Computed values

zinc phosphorus trisulfide (Zn2P2S6) (R-3, #148), gap: HSE06 | the Bethe-Salpeter equation (on r2SCAN's bands) | Eb^BSE (lowest singlet exciton): 0.322 eV | E(first bright exciton) − E(S1): 126 meV | energy of the first non-dark singlet exciton relative to the lowest singlet: 126 meV | total oscillator strength f_tot of the first bright exciton: 0.33 per nm³ | oscillator strength of the first bright exciton along its strongest polarization direction: 0.5 per nm³
NbHfBa2O5N (P4mm, #99), gap: G0W0 | the Bethe-Salpeter equation (on r2SCAN's bands) | Eb^BSE (lowest singlet exciton): 0.263 eV | energy of the first non-dark singlet exciton relative to the lowest singlet: 263 meV